Computed values

At the r2SCAN level, YMn6Ge6 in P6/mmm shows a unit cell volume of 189.4 Å³ and a number of atoms in the cell of 13. At the PET-OMat-S (machine-learned potential) level, beta-gallium (remark: doubtful: it relaxed to a cell whose proportions differ from the given one's by over 8%) shows a unit cell volume (4 atoms) of 77.03 Å³ and a volume per atom of 19.26 Å³. According to r2SCAN, C15 YFe2 in Fd-3m has a unit cell volume of 399.4 Å³ and a number of formula units Z of 8. At the r2SCAN level, Ag3VS4 in P-43m shows a unit cell volume (Z = 1) of 214.3 Å³. At the HSE12 level, YMnRuGe2 in F222 shows a unit cell volume (20 atoms) of 353.2 Å³ and a volume per atom of 17.66 Å³. According to rMS-RPBEl, In4Sn4Bi3Sb in P-43m has a unit cell volume (Z = 1) of 397.7 Å³ and a volume per atom of 33.14 Å³. At the r²SCAN+D3(BJ) level, TaWS3Se in P3m1 shows a unit cell volume of 115.8 Å³, a number of formula units Z of 1 and a volume per atom of 19.30 Å³. According to vdW-DF2, Mg2NiCd2Zn in F222 has a unit cell volume (48 atoms) of 924.3 Å³. At the r²SCAN+rVV10 level, C5H4CuN2O4 in P21/c shows a unit cell volume (64 atoms) of 634.2 Å³ and a volume per atom of 9.910 Å³. At the r2SCAN level, Sr4In6O12S in I-43m shows a unit cell volume (Z = 2) of 1031 Å³. At the r2SCAN level, PuIn2 in Cmmm (remark: not the ground state; doubtful: it relaxed to a cell whose proportions differ from the given one's by over 8%) shows a unit cell volume (Z = 2) of 155.7 Å³. According to HSE06, Be4Se3S in I-42m has a unit cell volume (16 atoms) of 261.1 Å³. At the PET-MAD-S 1.6 (machine-learned potential) level, Y5AgS4 in C2/m shows a unit cell volume of 444.1 Å³ and a number of atoms in the cell of 20. According to PBEsol, C14 TaCo2 in P6_3/mmc has a unit cell volume (12 atoms) of 146.1 Å³. According to r²SCAN+rVV10, CsSb4O6Cl in P6/mmm has a unit cell volume (12 atoms) of 271.6 Å³. At the rSCAN level, HfTi3O8 in C2/m shows a unit cell volume of 261.2 Å³ and a number of atoms in the cell of 24.